{"formula": "Tc2Al", "sg": "I4/mmm", "xc": "DFT-r2SCAN", "total spin moment per formula unit [μB]": 0.00}